Simulation summary

r2SCAN+rVV10 with HSE06 band edges run on orthorhombic ordered Hg0.5Zn0.5Se (space group Pna2_1), Hg self-interstitial (remark: further charges may be stable) finished: zero phonon line (hole capture at charge +1) = 0.78 eV, relaxation energy (hole capture at charge +1) = 0.35 eV, mean phonon energy (hole capture at charge +1) = 17 meV, lower bound on the Huang Rhys factor (hole capture at charge +1) = 20.6, classical barrier to nonradiative capture (hole capture at charge +1) = 0.13 eV, emission peak if radiative (hole capture at charge +1) = 0.43 eV
r2SCAN with HSE06 band edges run on spinel zinc rhodate, Al on the Zn site (remark: further charges may be stable) finished: zero phonon line (hole capture at charge 0) = 2.69 eV, relaxation energy (hole capture at charge 0) = 0.67 eV, mean phonon energy (hole capture at charge 0) = 50 meV, lower bound on the Huang Rhys factor (hole capture at charge 0) = 13.4, classical barrier to nonradiative capture (hole capture at charge 0) = 1.53 eV, emission peak if radiative (hole capture at charge 0) = 2.02 eV
r2SCAN with HSE06 band edges run on rhombohedral ZnPdF6 (zinc palladium fluoride) (space group R-3), H at an interstitial site finished: zero phonon line (hole capture at charge 0) = 2.62 eV, relaxation energy (hole capture at charge 0) = 0.63 eV, emission peak if radiative (hole capture at charge 0) = 2.00 eV, emission width at 300 K (hole capture at charge 0) = 0.49 eV
HSE run on rhombohedral IGZO (space group R3m), Ir on the In site finished: zero phonon line (hole capture at charge 0) = 1.79 eV, relaxation energy (hole capture at charge 0) = 0.70 eV, mean phonon energy (hole capture at charge 0) = 64 meV, lower bound on the Huang Rhys factor (hole capture at charge 0) = 10.9, classical barrier to nonradiative capture (hole capture at charge 0) = 0.42 eV, emission peak if radiative (hole capture at charge 0) = 1.09 eV
r2SCAN with HSE06 band edges run on monoclinic lanthanum orthovanadate (space group P2_1/c), Cl on the O site, site 4e at 0.34 0.61 0.02 (remark: further charges may be stable) finished: zero phonon line (hole capture at charge 0) = 3.38 eV, relaxation energy (hole capture at charge 0) = 0.96 eV, mean phonon energy (hole capture at charge 0) = 73 meV, lower bound on the Huang Rhys factor (hole capture at charge 0) = 13.1, classical barrier to nonradiative capture (hole capture at charge 0) = 1.52 eV, emission peak if radiative (hole capture at charge 0) = 2.42 eV
r2SCAN with HSE06 band edges run on NASICON-type BaZr4(PO4)6, F on the O site, site 18f at 0.07 0.22 0.7 finished: zero phonon line (hole capture at charge -1) = 3.76 eV, relaxation energy (hole capture at charge -1) = 1.73 eV, mean phonon energy (hole capture at charge -1) = 85 meV, lower bound on the Huang Rhys factor (hole capture at charge -1) = 20.4, classical barrier to nonradiative capture (hole capture at charge -1) = 0.60 eV, emission peak if radiative (hole capture at charge -1) = 2.04 eV
r2SCAN with HSE06 band edges run on orthorhombic CsNaTiO3 (cesium sodium titanium oxide) (space group Cmcm), F on the O site, site 8e at 0.29 0 0 finished: zero phonon line (hole capture at charge 0) = 4.23 eV, relaxation energy (hole capture at charge 0) = 0.59 eV, mean phonon energy (hole capture at charge 0) = 74 meV, lower bound on the Huang Rhys factor (hole capture at charge 0) = 8.0, classical barrier to nonradiative capture (hole capture at charge 0) = 5.63 eV, emission peak if radiative (hole capture at charge 0) = 3.64 eV
r2SCAN with HSE06 band edges run on CaSc2O4 (space group Cmcm), Fe on Sc's site finished: zero phonon line (hole capture at charge -1) = 2.99 eV, relaxation energy (hole capture at charge -1) = 0.99 eV, mean phonon energy (hole capture at charge -1) = 62 meV, lower bound on the Huang Rhys factor (hole capture at charge -1) = 16.0, classical barrier to nonradiative capture (hole capture at charge -1) = 1.01 eV, emission peak if radiative (hole capture at charge -1) = 2.00 eV
r2SCAN with HSE06 band edges run on monoclinic Bi2TeO6 (space group P2_1/c), H at an interstitial site (remark: further charges may be stable) finished: zero phonon line (hole capture at charge -1) = 2.66 eV, relaxation energy (hole capture at charge -1) = 1.22 eV, mean phonon energy (hole capture at charge -1) = 59 meV, classical barrier to nonradiative capture (hole capture at charge -1) = 0.43 eV, emission peak if radiative (hole capture at charge -1) = 1.45 eV, emission width at 300 K (hole capture at charge -1) = 0.70 eV
HSE run on bixbyite yttrium(III) oxide, Be on the Y site, site 8a at 0 0 0 finished: zero phonon line (electron capture at charge 0) = 4.48 eV, relaxation energy (electron capture at charge 0) = 1.29 eV, mean phonon energy (electron capture at charge 0) = 48 meV, lower bound on the Huang Rhys factor (electron capture at charge 0) = 27.1, classical barrier to nonradiative capture (electron capture at charge 0) = 1.97 eV, emission peak if radiative (electron capture at charge 0) = 3.19 eV
r2SCAN with HSE06 band edges run on PbFCl-type yttrium sulfofluoride, F self-interstitial finished: zero phonon line (hole capture at charge -1) = 1.60 eV, relaxation energy (hole capture at charge -1) = 0.81 eV, mean phonon energy (hole capture at charge -1) = 23 meV, lower bound on the Huang Rhys factor (hole capture at charge -1) = 35.8, classical barrier to nonradiative capture (hole capture at charge -1) = 0.19 eV, emission peak if radiative (hole capture at charge -1) = 0.79 eV
r2SCAN with HSE06 band edges run on tetragonal holmium(III) arsenate (space group I4_1/amd), O vacancy (remark: further charges may be stable) finished: zero phonon line (electron capture at charge +2) = 3.78 eV, relaxation energy (electron capture at charge +2) = 3.24 eV, mean phonon energy (electron capture at charge +2) = 27 meV, lower bound on the Huang Rhys factor (electron capture at charge +2) = 120.1, classical barrier to nonradiative capture (electron capture at charge +2) = 0.02 eV
r2SCAN with HSE06 band edges run on triclinic Mg4ZrN4 (magnesium zirconium nitride) (space group P-1), Ce on the Zr site finished: zero phonon line (electron capture at charge +1) = 1.65 eV, relaxation energy (electron capture at charge +1) = 0.44 eV, mean phonon energy (electron capture at charge +1) = 67 meV, lower bound on the Huang Rhys factor (electron capture at charge +1) = 6.6, classical barrier to nonradiative capture (electron capture at charge +1) = 0.82 eV, emission peak if radiative (electron capture at charge +1) = 1.20 eV
HSE run on chalcopyrite magnesium germanium diarsenide, Ge on the As site finished: zero phonon line (electron capture at charge 0) = 0.83 eV, relaxation energy (electron capture at charge 0) = 0.23 eV, mean phonon energy (electron capture at charge 0) = 28 meV, lower bound on the Huang Rhys factor (electron capture at charge 0) = 8.3, classical barrier to nonradiative capture (electron capture at charge 0) = 0.39 eV, emission peak if radiative (electron capture at charge 0) = 0.60 eV
r2SCAN with HSE06 band edges run on monoclinic SrSn(PO4)2 (space group C2/c), Sn self-interstitial (remark: further charges may be stable) finished: zero phonon line (hole capture at charge 0) = 3.33 eV, relaxation energy (hole capture at charge 0) = 1.44 eV, mean phonon energy (hole capture at charge 0) = 56 meV, classical barrier to nonradiative capture (hole capture at charge 0) = 0.61 eV, emission peak if radiative (hole capture at charge 0) = 1.88 eV, emission width at 300 K (hole capture at charge 0) = 0.75 eV
r2SCAN+rVV10 with HSE06 band edges run on Ba2YAlSe5 (space group P-1), Al vacancy (remark: further charges may be stable) finished: zero phonon line (hole capture at charge -2) = 1.50 eV, relaxation energy (hole capture at charge -2) = 1.05 eV, mean phonon energy (hole capture at charge -2) = 5 meV, lower bound on the Huang Rhys factor (hole capture at charge -2) = 191.6, classical barrier to nonradiative capture (hole capture at charge -2) = 0.05 eV